compound  space group  system  method  result
Si₆Ti₂W  C222, No. 21  -  r2SCAN meta-GGA  Debye temperature from elastic constants 681.2 K
CoLa₆Mg₂N  I4/m, No. 87  -  r2SCAN meta-GGA  optical absorption per unit volume of a small spherical particle in water between 400 and 700 nm 23 μm²/μm³; optical absorption per unit volume of a small spherical particle in water between 700 and 1350 nm 6.6 μm²/μm³
FeInIrTi (1 0 0) surface  F4̄3m, No. 216  top layer TiIn, then FeIr  r2SCAN meta-GGA  vacuum work function 3.91 eV
Ga₂GeMgN₄  I4̄2m, No. 121  -  r2SCAN meta-GGA  electronic dielectric permittivity ε_el (r2SCAN meta-GGA) 5.13